{"compound": "tetragonal BaSr₂Cu₃O₆", "space_group": "P4/mmm, tetragonal", "method": "r2SCAN+U", "Drude plasma energy ħΩ_p [eV]": 1.84, "root-mean-square Fermi velocity [×10⁵ m/s]": 2.07, "ρ0λ product [×10⁻¹⁶ Ω m²]": 40.6, "ωp,min [eV]": 0.20, "maximum plasma frequency [eV]": 2.24, "ρλ along the most favorable axis [×10⁻¹⁶ Ω m²]": 27.3}
{"compound": "LaY3In2", "space_group": "Pmc21", "method": "r2SCAN", "Drude plasma energy ħΩ_p [eV]": 1.97, "root-mean-square Fermi velocity [×10⁵ m/s]": 2.44, "ρ0λ product [×10⁻¹⁶ Ω m²]": 33.7, "ωp,min [eV]": 1.76, "maximum plasma frequency [eV]": 2.26, "ρλ along the most favorable axis [×10⁻¹⁶ Ω m²]": 25.8}
{"compound": "hexagonal Y₃Cu₁₁Si₄", "space_group": "P6₃/mmc, hexagonal", "method": "r2SCAN", "Drude plasma energy ħΩ_p [eV]": 2.43, "root-mean-square Fermi velocity [×10⁵ m/s]": 3.09, "ρ0λ product [×10⁻¹⁶ Ω m²]": 28.7, "ωp,min [eV]": 1.93, "maximum plasma frequency [eV]": 2.64, "ρλ along the most favorable axis [×10⁻¹⁶ Ω m²]": 24.9}
{"compound": "monoclinic Ba₂AgAu₆Sn", "space_group": "C2/m, monoclinic", "method": "r2SCAN", "Drude plasma energy ħΩ_p [eV]": 3.04, "root-mean-square Fermi velocity [×10⁵ m/s]": 5.24, "ρ0λ product [×10⁻¹⁶ Ω m²]": 29.9, "ωp,min [eV]": 2.04, "maximum plasma frequency [eV]": 3.63, "ρλ along the most favorable axis [×10⁻¹⁶ Ω m²]": 22.1}
{"compound": "monoclinic Sr₃Mg₂As₄", "space_group": "C2/m, monoclinic", "method": "r2SCAN+rVV10", "Drude plasma energy ħΩ_p [eV]": 0.84, "root-mean-square Fermi velocity [×10⁵ m/s]": 2.89, "ρ0λ product [×10⁻¹⁶ Ω m²]": 216, "ωp,min [eV]": 0.30, "maximum plasma frequency [eV]": 1.09, "ρλ along the most favorable axis [×10⁻¹⁶ Ω m²]": 133}
{"compound": "Sr8Zn2In", "space_group": "C2/m", "method": "r2SCAN", "Drude plasma energy ħΩ_p [eV]": 1.85, "root-mean-square Fermi velocity [×10⁵ m/s]": 3.16, "ρ0λ product [×10⁻¹⁶ Ω m²]": 48.6, "ωp,min [eV]": 1.75, "maximum plasma frequency [eV]": 1.98, "ρλ along the most favorable axis [×10⁻¹⁶ Ω m²]": 42.7}
{"compound": "tetragonal YRh₂P₂", "space_group": "P4/nmm, tetragonal", "method": "r2SCAN", "Drude plasma energy ħΩ_p [eV]": 3.56, "root-mean-square Fermi velocity [×10⁵ m/s]": 4.18, "ρ0λ product [×10⁻¹⁶ Ω m²]": 18.0, "ωp,min [eV]": 2.83, "maximum plasma frequency [eV]": 3.87, "ρλ along the most favorable axis [×10⁻¹⁶ Ω m²]": 15.5}
{"compound": "Y2Zr", "space_group": "C2/m", "method": "r2SCAN", "Drude plasma energy ħΩ_p [eV]": 2.10, "root-mean-square Fermi velocity [×10⁵ m/s]": 2.47, "ρ0λ product [×10⁻¹⁶ Ω m²]": 29.1, "ωp,min [eV]": 1.12, "maximum plasma frequency [eV]": 3.00, "ρλ along the most favorable axis [×10⁻¹⁶ Ω m²]": 14.7}
{"compound": "Mn2C", "space_group": "P-31m", "method": "r2SCAN", "Drude plasma energy ħΩ_p [eV]": 3.39, "root-mean-square Fermi velocity [×10⁵ m/s]": 2.84, "ρ0λ product [×10⁻¹⁶ Ω m²]": 15.0, "ωp,min [eV]": 3.13, "maximum plasma frequency [eV]": 3.85, "ρλ along the most favorable axis [×10⁻¹⁶ Ω m²]": 11.9}
{"compound": "TaCrB", "space_group": "Pnma", "method": "r2SCAN", "Drude plasma energy ħΩ_p [eV]": 3.32, "root-mean-square Fermi velocity [×10⁵ m/s]": 3.62, "ρ0λ product [×10⁻¹⁶ Ω m²]": 17.2, "ωp,min [eV]": 2.85, "maximum plasma frequency [eV]": 3.58, "ρλ along the most favorable axis [×10⁻¹⁶ Ω m²]": 14.8}
{"compound": "trigonal BaCePt₂As₂", "space_group": "P3̄m1, trigonal", "method": "r2SCAN", "Drude plasma energy ħΩ_p [eV]": 2.80, "root-mean-square Fermi velocity [×10⁵ m/s]": 2.71, "ρ0λ product [×10⁻¹⁶ Ω m²]": 29.2, "ωp,min [eV]": 0.49, "maximum plasma frequency [eV]": 3.41, "ρλ along the most favorable axis [×10⁻¹⁶ Ω m²]": 20.2}
{"compound": "tetragonal LaMnAlGe₂", "space_group": "I4̄m2, tetragonal", "method": "r2SCAN", "Drude plasma energy ħΩ_p [eV]": 1.30, "root-mean-square Fermi velocity [×10⁵ m/s]": 2.84, "ρ0λ product [×10⁻¹⁶ Ω m²]": 91.2, "ωp,min [eV]": 1.06, "maximum plasma frequency [eV]": 1.41, "ρλ along the most favorable axis [×10⁻¹⁶ Ω m²]": 73.2}